formula  symmetry  case  method  remark  lowest zone-center optical phonon frequency (negative if imaginary) [cm^-1]
Sc3VO4Br4  Fmm2  at 3 GPa  rVV10  -  57.24
Ta2Nb2Pt  Cm  +1.2% uniaxial strain along [010]  DFT (r2SCAN)  -  97.94
CuAu-ordered CuInS₂  P4̄m2, No. 115  under biaxial strain of +3% in the (110) plane, other dimensions fixed  SevenNet-l3i5+D3(BJ) (machine-learned potential)  -  64.74
ordered In₀.₂Al₀.₈Sb  Imm2, No. 44  under biaxial strain of +3% in the (001) plane, other dimensions fixed  DFT-PBEsol  -  44.56
Fe1 Mn1 Ni1  Imm2, No. 44  -  SevenNet-0 (machine-learned potential)  -  117.7
SrSi2-type BaSi₂  -  (001) biaxial strain, ε = -2.4%  DFT (r2SCAN)  -  61.53
F6 Mg1 Zn2  P3̄1m, No. 162  -  PBEsol+D3(BJ)  -  76.94
LiLuOS  P4/nmm  on the lattice of LiLaOS  DFT-PBEsol  -  -70.83
Au3 Cd1 Sc4  R3̄m, No. 166  pressure: 3 GPa  hybrid DFT (HSE06)  -  26.99
double perovskite Ca₃WO₆  -  under biaxial strain of +2.4% in the (100) plane, other dimensions fixed  DFT (r2SCAN)  -  67.84
Ga2 La1 Mn2  I4/mmm, No. 139  -  DFT (r2SCAN)  not the ground state  108.6
Se1 V2  P4/nmm, No. 129  -  r²SCAN+D3(BJ)  -  44.33